formula & symmetry & functional & remark & result \\
\hline
Li$_4$CaIn$_2$GeTe$_4$S$_4$ & P$\bar{4}$2m & r²SCAN & - & net moment per formula unit 0.00 μB \\
NaAgCrF$_6$ & C2/c & r2SCAN+U & - & net moment 2.00 μB/formula unit \\
tungsten aluminum boride MAB phase & - & GGA-PBEsol & - & magnetic moment 0.00 μB per formula unit \\
CsHgFeF$_6$ & F$\bar{4}$3m & r2SCAN+U & - & net moment 0.00 μB/formula unit \\
Pt$_8$Ni$_2$ZnHg & I4/mmm & LDA & another spin order may be lower & net magnetic moment per f.u. 2.49 μB \\
Y$_3$FeAu$_4$Cd & R$\bar{3}$ & GGA-PBE & another spin order may be lower & net moment 3.05 μB/formula unit \\
Bi24ZrSb7S48 & P1 & r2SCAN+rVV10 & - & total spin moment 0.00 μB per formula unit \\
Zn$_2$TeS & I$\bar{4}$2d & r2SCAN+rVV10 & - & magnetic moment 0.00 μB per formula unit \\
Zn3Te & Pm-3m & r2SCAN+rVV10 & - & total spin moment 0.00 μB per formula unit \\
Fe$_8$Co$_2$Pd$_4$CuNi & I4/mmm & GGA-PBEsol & another spin order may be lower & total magnetic moment 26.63 μB/formula unit \\
Ti$_3$IrH$_4$ & R32 & r²SCAN & - & total spin moment 0.00 μB/formula unit \\
BaLa$_5$In$_2$ & P4/mmm & r²SCAN & - & net moment 0.2 μB/formula unit \\
NaYIrO4 & P21/c & r²SCAN & the magnetic order is undecided & net magnetisation 1.00 μB per formula unit \\
CaTaO3 & Cmcm & r2SCAN+rVV10 & - & net moment 0.00 μB/formula unit \\
CdBe4Te5 & I-4m2 & r2SCAN+rVV10 & - & net magnetic moment 0.00 μB/formula unit \\
BiNiPuO$_6$ & P$\bar{3}$1c & r2SCAN+U & - & total magnetic moment per formula unit 0.00 μB \\